## LuO4Pa [No. 166], temperature: 300
r2SCAN results
largest eigenvalue of κ_lat (r2SCAN, phonon BTE, T = 300 K): 7.36 W/m·K
isotropic average of the lattice thermal conductivity tensor at room temperature without isotopic disorder (phonon Boltzmann equation, r2SCAN meta-GGA): 7.20 W/m·K
Γ_4ph/Γ_total of heat-carrying phonons at room temperature (r2SCAN, BTE): 7.5 %
thermal-conductivity-weighted median phonon mean free path at room temperature from r2SCAN BTE calculations: 18.4 nm
κL along a at room temperature (BTE, r2SCAN): 7.36 W/m·K
phonon thermal conductivity along b at room temperature from r²SCAN Boltzmann transport calculations: 7.36 W/m·K

## KLuMg6S6Se2 [No. 166], temperature: 300
r2SCAN results
largest eigenvalue of κ_lat (r2SCAN, phonon BTE, T = 300 K): 11.81 W/m·K
isotropic average of the lattice thermal conductivity tensor at room temperature without isotopic disorder (phonon Boltzmann equation, r2SCAN meta-GGA): 8.96 W/m·K
Γ_4ph/Γ_total of heat-carrying phonons at room temperature (r2SCAN, BTE): 12.5 %
thermal-conductivity-weighted median phonon mean free path at room temperature from r2SCAN BTE calculations: 30.1 nm
κL along a at room temperature (BTE, r2SCAN): 11.81 W/m·K
phonon thermal conductivity along b at room temperature from r²SCAN Boltzmann transport calculations: 11.81 W/m·K

## Ca2O3Ra [No. 164]
r2SCAN results
largest eigenvalue of κ_lat (r2SCAN, phonon BTE, T = 300 K): 3.21 W/m·K

## wurtzite cadmium sulfide
r2SCAN results
largest eigenvalue of κ_lat (r2SCAN, phonon BTE, T = 300 K): 14.09 W/m·K

## K2MgTe2 [No. 72]
r2SCAN results
largest eigenvalue of κ_lat (r2SCAN, phonon BTE, T = 300 K): 1.15 W/m·K

## Be2O3Zn [No. 119], temperature: 300
r2SCAN results
largest eigenvalue of κ_lat (r2SCAN, phonon BTE, T = 300 K): 56.18 W/m·K
isotropic average of the lattice thermal conductivity tensor at room temperature without isotopic disorder (phonon Boltzmann equation, r2SCAN meta-GGA): 50.01 W/m·K
Γ_4ph/Γ_total of heat-carrying phonons at room temperature (r2SCAN, BTE): 4.5 %
thermal-conductivity-weighted median phonon mean free path at room temperature from r2SCAN BTE calculations: 64.6 nm
κL along a at room temperature (BTE, r2SCAN): 56.18 W/m·K
phonon thermal conductivity along b at room temperature from r²SCAN Boltzmann transport calculations: 56.18 W/m·K

## AlO5SrTa [No. 15]
r2SCAN results
largest eigenvalue of κ_lat (r2SCAN, phonon BTE, T = 300 K): 5.92 W/m·K

## Cd3Se4Zn [No. 215], temperature: 300
r2SCAN+rVV10 results
largest eigenvalue of κ_lat (r2SCAN, phonon BTE, T = 300 K): 4.86 W/m·K
isotropic average of the lattice thermal conductivity tensor at room temperature without isotopic disorder (phonon Boltzmann equation, r2SCAN meta-GGA): 4.93 W/m·K
relative weight of four-phonon processes in the scattering of heat-conducting phonons at room temperature from r2SCAN with van der Waals interactions: 28 %
thermal-conductivity-weighted median phonon mean free path at room temperature from r2SCAN BTE calculations: 101.8 nm
κL along a at room temperature (BTE, r2SCAN): 4.86 W/m·K
phonon thermal conductivity along b at room temperature from r²SCAN Boltzmann transport calculations: 4.86 W/m·K

## Mg3N2 [R-3c], temperature: 300
r2SCAN results
largest eigenvalue of κ_lat (r2SCAN, phonon BTE, T = 300 K): 17.35 W/m·K
isotropic average of the lattice thermal conductivity tensor at room temperature without isotopic disorder (phonon Boltzmann equation, r2SCAN meta-GGA): 17.09 W/m·K
Γ_4ph/Γ_total of heat-carrying phonons at room temperature (r2SCAN, BTE): 2.9 %
thermal-conductivity-weighted median phonon mean free path at room temperature from r2SCAN BTE calculations: 39.6 nm
κL along a at room temperature (BTE, r2SCAN): 15.76 W/m·K
phonon thermal conductivity along b at room temperature from r²SCAN Boltzmann transport calculations: 15.76 W/m·K

## Al4CuGaSe8 [No. 111]
r2SCAN results
largest eigenvalue of κ_lat (r2SCAN, phonon BTE, T = 300 K): 7.03 W/m·K

## C7Si [No. 215], temperature: 300, grain: 20
r2SCAN results
largest eigenvalue of κ_lat (r2SCAN, phonon BTE, T = 300 K): 269.71 W/m·K
isotropic average of the lattice thermal conductivity tensor at room temperature without isotopic disorder (phonon Boltzmann equation, r2SCAN meta-GGA): 289.19 W/m·K
Γ_4ph/Γ_total of heat-carrying phonons at room temperature (r2SCAN, BTE): 1.0 %
thermal-conductivity-weighted median phonon mean free path at room temperature from r2SCAN BTE calculations: 208.2 nm
κL along a at room temperature (BTE, r2SCAN): 269.71 W/m·K
phonon thermal conductivity along b at room temperature from r²SCAN Boltzmann transport calculations: 269.71 W/m·K

## CuS3TmZn [No. 2]
r2SCAN+rVV10 results
largest eigenvalue of κ_lat (r2SCAN, phonon BTE, T = 300 K): 1.65 W/m·K

## 2H-copper aluminum oxide
r2SCAN results
largest eigenvalue of κ_lat (r2SCAN, phonon BTE, T = 300 K): 79.10 W/m·K

## MgO [Fm-3m], temperature: 300, grain: 2
r2SCAN results
largest eigenvalue of κ_lat (r2SCAN, phonon BTE, T = 300 K): 58.12 W/m·K
isotropic average of the lattice thermal conductivity tensor at room temperature without isotopic disorder (phonon Boltzmann equation, r2SCAN meta-GGA): 66.31 W/m·K
Γ_4ph/Γ_total of heat-carrying phonons at room temperature (r2SCAN, BTE): 10.3 %
thermal-conductivity-weighted median phonon mean free path at room temperature from r2SCAN BTE calculations: 43.5 nm
κL along a at room temperature (BTE, r2SCAN): 58.12 W/m·K
phonon thermal conductivity along b at room temperature from r²SCAN Boltzmann transport calculations: 58.12 W/m·K
measured: thermal conductivity 37 W/(m K) (ceramic, 300 K)